Simulation summary

intermetallic Pt₂Pd₅ (space group C2/m, no. 12) by PBEsol → cell volume per atom 14.6 Å3/atom
K₃Na₂AuO₂Te (space group P4̄m2, no. 115), -2% biaxial strain parallel to (001) by LDA → cell volume per atom 24.1 Å3/atom
ilmenite-type ZnGeO3 (space group R-3), -1.5% biaxial strain in the (11-20) plane by PBEsol → cell volume per atom 9.8 Å3/atom
intermetallic Sr₂PtHg (space group R3m, no. 160) by PET-MAD-S 1.6 (machine-learned potential) → cell volume per atom 36.4 Å3/atom